DFT results

1. LaHf2NbC2N2 (R-3m): r²SCAN, harmonic, at constant volume harmonic heat capacity at 298 K by r2SCAN 156.8 J/(mol K)